First-principles data

Within DFT (PBE), Pb$_2$CdTe$_3$ in P-3m1, no. 164 is found to have a unit-cell volume (Z = 1) of 198.5 Å³ and a volume per atom of 33.09 Å³.
Within TM, NiAg$_2$CuSn$_2$ in Immm, no. 71 is found to have a unit-cell volume of 208.1 Å³, a number of atoms in the cell of 12 and a volume per atom of 17.34 Å³.
Within r2SCAN meta-GGA, Na$_4$RhO$_4$ in I4/m, no. 87 is found to have a unit-cell volume of 236.7 Å³, a number of formula units Z of 2 and a volume per atom of 13.15 Å³.
CdHgSeTe in P3m1, no. 156 was studied in PBE+D3(BJ), where its unit-cell volume equals 128.8 Å³ and its number of formula units Z equals 1.
BaCaSiO$_4$ in P3m1, no. 156 was studied in r2SCAN meta-GGA, where its unit-cell volume equals 203.8 Å³ and its number of formula units Z equals 2.
RuWO$_5$ in Amm2, no. 38 was studied in DFT (PBEsol), where its unit-cell volume (14 atoms) equals 178.6 Å³.
Within PET-MAD-S 1.6 (machine-learned potential), ZrNbN$_2$ in P4/mmm, no. 123 is found to have a unit-cell volume of 45.98 Å³ and a number of formula units Z of 1.
BaAgGe in Imm2, no. 44 was studied in r2SCAN meta-GGA, where its unit-cell volume (Z = 4) equals 318.1 Å³.
Within rVV10, In2SnGeTe6 in P31m is found to have a unit-cell volume of 342.0 Å³, a number of formula units Z of 1 and a volume per atom of 34.20 Å³.
Within HSE06 hybrid DFT, Sn6Si5Ge in Cm is found to have a unit-cell volume of 651.8 Å³, a number of atoms in the cell of 24 and a volume per atom of 27.16 Å³.
Nb5MoSb2 in P-4m2 was studied in r2SCAN meta-GGA, where its unit-cell volume equals 144.2 Å³ and its number of formula units Z equals 1.
Ir2PtB2 in I4/mmm was studied in r2SCAN meta-GGA, where its unit-cell volume equals 116.3 Å³ and its number of formula units Z equals 2.